Simulation summary

Crystal & Space group & Functional & Result & experiment \\
\hline
Ti4NiAg & #123 & DFT (PBEsol) & elastic constant C33 168.2 GPa; elastic constant C44 85.32 GPa; Poisson's ratio (Hill average) 0.314; longitudinal speed of sound in a polycrystal 5.810 km/s; transverse speed of sound in a polycrystal 3.026 km/s; elastic Debye temperature 405.4 K & - \\
cyanospinel potassium tetracyanocadmate & - & LAK & elastic constant C33 26.8 GPa; elastic constant C44 1.0 GPa; elastic constant C66 1.0 GPa & - \\
manganese tetraboride & #14 & HSE06+D3 & elastic constant C33 582 GPa; elastic constant C44 278 GPa; elastic constant C66 289 GPa & - \\
Bi2Ge3O9 & P63/m & SCAN & elastic constant C33 74.5 GPa; elastic constant C44 30.4 GPa; elastic constant C66 44.9 GPa & - \\
rock salt sodium chloride & - & HSE06+D3 & elastic constant C33 68.5 GPa; elastic constant C44 13.5 GPa; elastic constant C66 13.5 GPa & C44 12.9 GPa (single crystal, 298 K), C66 12.8 GPa (single crystal) \\
Ca4BiSe2Cl & I4/mmm & DFT-LDA & elastic constant C33 104.8 GPa; elastic constant C44 21.07 GPa; Poisson's ratio (Hill average) 0.244; longitudinal speed of sound in a polycrystal 4.420 km/s; transverse speed of sound in a polycrystal 2.573 km/s; elastic Debye temperature 286.6 K & - \\
Mg3Ni2In2 & #166 & DFT (PBEsol) & elastic constant C33 112.7 GPa; elastic constant C44 31.44 GPa; Poisson's ratio (Hill average) 0.317; longitudinal speed of sound in a polycrystal 4.542 km/s; transverse speed of sound in a polycrystal 2.350 km/s; elastic Debye temperature 302.5 K & - \\
ordered Sn0.8Si0.2S0.8Se1.2 & #156 & rVV10 & elastic constant C33 33.14 GPa; elastic constant C44 9.48 GPa; Poisson's ratio (Hill average) 0.283 & - \\